Calculated properties

- triclinic bismuth tin selenide (Bi$_{2}$SnSe$_{5}$) in #1: rVV10 unit cell volume (8 atoms) 266.8 Å³
- monoclinic Li$_{6}$NbAsO$_{8}$ in #3: vdW-DF-C09 cell volume V (Z = 1) 145.0 Å³
- rhombohedral Co$_{4}$GeSi$_{3}$ in #146: GFN1-xTB (tight binding) volume of the conventional unit cell (hexagonal axes) 278.1 Å³, number of formula units Z 3
- orthorhombic CdHOF in #31: PBEsol volume of the conventional unit cell (Z = 2) 91.00 Å³
- orthorhombic Sc-Hf-Ga compound ScHfGa$_{3}$ in #63: r²SCAN unit-cell volume 356.6 Å³, number of atoms in the cell 20
- monoclinic Ge in #12: GFN1-xTB (tight binding) volume of the unit cell 402.5 Å³, number of atoms in the cell 16, volume per atom 25.16 Å³
- cotunnite-type PbBr2 in Pnma: HSEsol conventional cell volume 361.1 Å³, number of formula units Z 4, volume per atom 30.09 Å³
- hexagonal Zr-Ni-Bi compound Zr$_{5}$NiBi$_{3}$ in #193: r²SCAN+rVV10 unit-cell volume (18 atoms) 388.1 Å³, volume per atom 21.56 Å³
- orthorhombic Al$_{4}$PAs$_{3}$ in #25: RPBE volume of the conventional unit cell 187.0 Å³, number of formula units Z 1
- CaPt4In2Sn in R-3m: PBEsol cell volume (hexagonal axes, 24 atoms) 438.5 Å³
- Mg3InN in Pm-3m: r²SCAN cell volume V (5 atoms) 82.85 Å³, volume per atom 16.57 Å³
- tetragonal magnesium zinc telluride (MgZnTe$_{2}$) in #122: r²SCAN+rVV10 unit cell volume 491.2 Å³, number of atoms in the cell 16, volume per atom 30.70 Å³
- SnSi2O6 in C2: PBE volume of the unit cell (18 atoms) 260.2 Å³
- tetragonal Gd$_{2}$O$_{2}$Se in #139: MACE-MPA-0+D3(BJ) (machine-learned potential) cell volume (10 atoms) 178.0 Å³
- hexagonal magnesium titanium oxide (Mg$_{2}$Ti$_{3}$O$_{8}$) in #186: r²SCANh volume of the unit cell 281.1 Å³, number of atoms in the cell 26
- orthorhombic Ba-Sr-Hg-Bi compound BaSrHgBi$_{2}$ in #36: r²SCAN conventional cell volume (20 atoms) 745.0 Å³